{"compound": "Pb3Sb8S15", "space_group": "C2/c", "method": "r2SCAN+rVV10", "interband spacing to the next-higher band at the electron band edge [eV]": 0.32, "closest approach in energy of the top valence band to the next lower band around the VBM [eV]": 0.00, "minimum eigenvalue of the hole effective-mass tensor [mₑ]": 0.99, "mh* along the heaviest direction [mₑ]": 7.37, "depth of the highest opposite-spin valence state below the valence band maximum [eV]": 0.00, "VB1–VB2 splitting at the VBM [eV]": 0.08}